First-principles data

When Y2RhPd in Fm-3m is calculated with DFT-r2SCAN, the interband ε<sub>2</sub> at 0.5 eV is 24, the interband ε<sub>2</sub> at 0.75 eV is 33, the interband ε<sub>2</sub> at 1 eV is 27, the interband ε<sub>2</sub> at 1.25 eV is 17, the interband ε<sub>2</sub> at 1.5 eV is 13 and the interband ε<sub>2</sub> at 2 eV is 9.5.
We ran r2SCAN+rVV10 shifted to the HSE06 gap on Cs<sub>2</sub>ZrAs<sub>2</sub> in Ibam and found that its theoretical absorption onset energy minus bandgap is 0.01 eV, its photon energy hν at the 10 per micron onset of direct absorption is 1.59 eV, its direct contribution to the absorption coefficient at 589 nm is 13 per μm and its maximum theoretical PV efficiency for a 0.5-micrometer-thick absorber (direct absorption only) is 32.9 %.
We ran DFT-r2SCAN on carborundum in Pbca and found that its ρ is 3.09 g cm⁻³ and its cohesion energy is 6.35 eV per atom. As measured, SiC (phase not stated) has a density of 3.21 g/cm³ (platelets) and a cohesive energy of 1230 kJ/mol (enthalpy of atomization).
When VAu in C2/m is calculated with DFT-r2SCAN, the formation energy per atom is -0.04 eV per atom.
When LaCoAs in I4<sub>1</sub>md is calculated with DFT-r2SCAN, the unit-cell edge length a is 4.160 Å, the unit-cell parameter c is 14.08 Å, the ρ is 7.434 g cm⁻³ and the average nearest-neighbor distance is 2.602 Å.
We ran DFT-r2SCAN on GaAlBi in P2<sub>1</sub>/m and found that its band center ε_6s − E<sub>F</sub> of occupied Bi states is -10.77 eV, its occupation n_6p per Bi atom is 3.1 and its band center ε_6p − E<sub>F</sub> of occupied Bi states is -2.79 eV.
When C3H10NI in P21/m is calculated with r2SCAN+rVV10, the electron effective mass for density of states calculations is 1.8 m0, the N<sub>c</sub> at 300 K is 6.1e+19 cm^-3, the energy of the next conduction band above the lowest one is 0.25 eV, the effective mass of holes is 6.1 m0, the density-of-states mass m<sub>d</sub>* for holes is 9.0 m0 and the effective density of states at the valence band edge at 300 K is 6.8e+20 cm^-3.
We ran r2SCAN+U shifted to the HSE06 gap on Mg<sub>3</sub>Mn<sub>2</sub>Si<sub>4</sub>O<sub>14</sub> in C2/c and found that its refractive index (589 nm, nearly ⊥ bc plane) is 1.72, its refractive index for 589 nm light polarised parallel to the b-axis is 1.72 and its index of refraction at 589 nm for light polarized 4° from the c-axis is 1.78.
When CsPaN<sub>2</sub> in R-3m is calculated with DFT-r2SCAN, the V<sub>zz</sub>(Cs) is -27.6 ×10²¹ V/m², the EFG asymmetry parameter η at the Cs site is 0.00, the size of the Cs NMR quadrupolar coupling C<sub>Q</sub> is 2.29 MHz, the highest-frequency Cs NQR line is 0.491 MHz, the V<sub>zz</sub>(Pa) is 85.1 ×10²¹ V/m² and the EFG asymmetry parameter η at the Pa site is 0.00.
We ran DFT-HSE06 on Sc<sub>3</sub>RuAg<sub>2</sub> in P4/mmm (+2% [001] uniaxial strain) (remark: without LO-TO splitting) and found that its top zone-centre optical mode is 300 cm⁻¹.
When fluorine at the oxygen position in palmierite-type tribarium phosphate (Wyckoff position 6c at (0, 0, 0.33), growth conditions giving the defect its lowest formation energy) is calculated with r2SCAN with HSE06 band edges, the formation energy E<sub>f</sub> of the defect with charge +1 for a Fermi level at the top of the valence band is -2.55 eV, the formation energy E<sub>f</sub> of the defect with charge 0 for a Fermi level at the top of the valence band is 2.72 eV and the formation energy E<sub>f</sub> of the defect with charge -1 for a Fermi level at the top of the valence band is 6.87 eV.
We ran DFT-HSE06 on C17H10BrNO4 in P21 and found that its theoretical minimum direct energy gap is 3.57 eV and its theoretical band gap including spin-orbit coupling is 3.49 eV.